At the a learned potential, quasi-harmonic to first order, on a structure that the potential relaxed and DFT didn't level, rock-salt LaSb (Fm-3m) shows a mean linear thermal expansivity at 300 K calculated with a machine-learned force field (MLFF) of 9.8 ×10⁻⁶ K⁻¹, a mean linear thermal expansion coefficient from 300 to 1000 K predicted by a machine-learning potential of 10.0 ×10⁻⁶ K⁻¹, a thermodynamic Grüneisen parameter at 300 K computed with a machine-learned interatomic potential of 1.49, a (∂P/∂T)_V at 300 K from a machine-learned interatomic potential of 1.76 MPa/K, an α$_{a}$(300 K) from a machine-learned interatomic potential of 9.8 ×10⁻⁶ K⁻¹ and a linear thermal expansion coefficient along the b axis at 300 K from a machine-learned potential of 9.8 ×10⁻⁶ K⁻¹.